First-principles data

[r²SCAN] V6CN2 (P42/mnm): Fermi-level density of states = 0.91 per eV per atom